monoclinic GeSiO₄ (Cc, monoclinic) was studied in PET-MAD-S 1.6 (machine-learned potential), where its unit cell volume equals 371.0 Å³ and its number of formula units Z equals 4.

Within GGA-PBE, sphalerite zinc telluride is found to have a unit cell volume (8 atoms) of 234.8 Å³ and a volume per atom of 29.35 Å³.